Ni(111)/LaScO3(001) stack
functional: r2SCAN+rVV10
remark: this method failed a lab check: a work of adhesion's change between two substrates
ideal work of separation: 1.65 J/m2
adhesion energy Wad (capped at twice the metal's surface energy): 1.65 J/m2
wetting angle: 109 degrees

Ag(111)/O-terminated PtCoO2(0001) stack
functional: r2SCAN+rVV10
ideal work of separation: 2.50 J/m2
adhesion energy Wad (capped at twice the metal's surface energy): 2.48 J/m2
wetting angle: 0 degrees
interface spacing: 2.09 Å

Fd-3m MgCu2(111) on R-3m GeSb2Te4(0001)
functional: r2SCAN+rVV10
remark: this method failed a lab check: work of separation
ideal work of separation: 1.10 J/m2

tetragonal VNi3(001)/orthorhombic Gd3GaO6(110)
functional: r2SCAN+rVV10
remark: this method failed a lab check: work of separation
ideal work of separation: 1.94 J/m2

two-layer Ta2MoS6
functional: r2SCAN+rVV10
remark: this method failed a lab check: work of separation
W_sep: 0.363 J/m2

cubic BaO(100)/cubic LaN(100)
functional: r2SCAN+rVV10
ideal work of separation: 1.18 J/m2
shortest nearest-neighbour distance across the interface: 2.60 Å
dipole-induced potential shift at the interface: -1.73 eV

Ir(111)/BaO-terminated BaTiO3(001) stack
functional: r2SCAN+rVV10
remark: this method failed a lab check: a work of adhesion's change between two substrates
ideal work of separation: 0.78 J/m2
adhesion energy Wad (capped at twice the metal's surface energy): 0.78 J/m2
wetting angle: 137 degrees

ferroelectric orthorhombic HfO2(100)/rhombohedral GeSb2Te4(0001)
functional: r2SCAN+rVV10
ideal work of separation: 0.34 J/m2
shortest nearest-neighbour distance across the interface: 3.04 Å
dipole-induced potential shift at the interface: 0.71 eV

bcc Ta(110)/fcc Pt(111)
functional: r2SCAN+rVV10
ideal work of separation: 6.10 J/m2
shortest nearest-neighbour distance across the interface: 2.48 Å
contact potential difference Φ(Ta) − Φ(Pt): -0.97 eV

I4/mmm Pt2Si(112) on Pm-3m PrCd(100)
functional: r2SCAN+rVV10
ideal work of separation: 3.24 J/m2
shortest nearest-neighbour distance across the interface: 2.82 Å
contact potential difference Φ(Pt2Si) − Φ(PrCd): 2.40 eV

fcc Ni(110)/hexagonal MnSb(10-10)
functional: r2SCAN+rVV10
ideal work of separation: 2.89 J/m2
shortest nearest-neighbour distance across the interface: 2.49 Å
contact potential difference Φ(Ni) − Φ(MnSb): -0.09 eV

I4/mmm Pt2Si(101) on Fd-3m LaMg2(111)
functional: r2SCAN+rVV10
ideal work of separation: 3.10 J/m2
shortest nearest-neighbour distance across the interface: 2.57 Å
contact potential difference Φ(Pt2Si) − Φ(LaMg2): 1.93 eV